DFT results

SrGd2O4 [Pnma] | r2SCAN | a-axis thermal pressure coefficient at 300 K: 3.5 MPa/K | compressive thermal stress along b per unit temperature rise in a fixed cell at 300 K: 4.1 MPa/K | thermal pressure slope ∂Pth/∂T along c at 300 K: 3.2 MPa/K
MoSi2-type Ti2Pd | r2SCAN | a-axis thermal pressure coefficient at 300 K: 4.3 MPa/K | compressive thermal stress along b per unit temperature rise in a fixed cell at 300 K: 4.3 MPa/K | thermal pressure slope ∂Pth/∂T along c at 300 K: 4.9 MPa/K
hexagonal lanthanum sesquioxide | r2SCAN | a-axis thermal pressure coefficient at 300 K: 5.1 MPa/K | compressive thermal stress along b per unit temperature rise in a fixed cell at 300 K: 5.1 MPa/K | thermal pressure slope ∂Pth/∂T along c at 300 K: 4.2 MPa/K
Mg2NF [I41/amd] | r2SCAN | a-axis thermal pressure coefficient at 300 K: 4.7 MPa/K | compressive thermal stress along b per unit temperature rise in a fixed cell at 300 K: 4.7 MPa/K | thermal pressure slope ∂Pth/∂T along c at 300 K: 2.3 MPa/K